First-principles data

r²SCAN+rVV10 predicts that AuMnCs2Se4 (Amm2) has a formation energy relative to the convex hull of 109 meV/atom, an E_coh per atom of 3.27 eV atom⁻¹, a D_calc of 4.23 g cm⁻³ and a ΔH_f (incl. SOC) of -0.820 eV atom⁻¹.